First-principles data

formula & symmetry & method & result \\
\hline
Rb$_{2}$LiCrBr$_{6}$ (rubidium lithium chromium bromide) & P-3m1, trigonal & r2SCAN+U+rVV10 & mean Cr spin magnetic moment including the spin polarization it induces 3 Bohr magnetons \\
CuNiFe$_{4}$O$_{8}$ (copper nickel iron oxide) & C2/m, monoclinic & r2SCAN+U & r.m.s. amplitude of vibration of iron parallel to the a axis at 298 K 0.068 Å; square root of the b-axis mean-square displacement of Fe at 298 K 0.063 Å; square root of the c-axis mean-square displacement (MSD) of Fe at 298 K 0.067 Å; r.m.s. amplitude of vibration of oxygen parallel to the a axis at 298 K 0.075 Å; square root of the b-axis mean-square displacement of O at 298 K 0.072 Å; square root of the c-axis mean-square displacement (MSD) of O at 298 K 0.072 Å \\
HgZn$_{2}$S$_{3}$ (mercury zinc sulfide) & Fdd2, orthorhombic & r2SCAN+rVV10 & density ρ 5.59 g/cc; decomposition energy ΔE$_{d}$ (compound minus competing phases) 22 meV per atom; cohesive energy per atom 2.93 eV/atom \\
Li2AgAl3Te6 & P31m & LC-ωPBE & volume per atom 25.4 Å3/atom \\